DFT results

With r2SCAN with spin–orbit coupling, we obtain for orthorhombic SiP (Cmc2<sub>1</sub>, orthorhombic) a thermopower S (undoped, a direction, 900 K) of -625 μV K⁻¹, a b-axis Seebeck coefficient α<sub>b</sub> (undoped, T = 900 K) of -757 μV K⁻¹ and a Seebeck coefficient along c at zero doping and T = 900 K of 269 μV K⁻¹. With r2SCAN+rVV10, we obtain for C<sub>4</sub>H<sub>6</sub>NiS<sub>6</sub> (P2<sub>1</sub>/c, monoclinic) a main component V<sub>zz</sub> of the EFG tensor at Ni of -16.5 ×10²¹ V/m², a quadrupole asymmetry parameter for nickel of 0.61, a Ni quadrupolar coupling magnitude of 64.7 MHz and a position of the highest-frequency peak in the nickel NQR spectrum of 34.3 MHz.